## orthorhombic KBiO₃ [Pnma]
BEEF-vdW results
unit cell volume: 349.8 Å³
number of formula units Z: 4